tetragonal CdAc2O4 (space group I4/mmm, #139) by DFT-PBEsol → volume of the unit cell 231.3 Å³, number of atoms in the cell 14
orthorhombic ScSn (space group Cmcm, #63) by DFT-r2SCAN → volume of the unit cell (8 atoms) 189.9 Å³
tetragonal Cs2SiCl5I (space group I4mm, #107) by PET-MAD-S 1.6+D3(BJ) (machine-learned potential) → volume of the unit cell (18 atoms) 562.3 Å³
C2Cl4N3As (space group Cmcm) by rVV10 → volume of the unit cell 788.7 Å³, number of formula units Z 4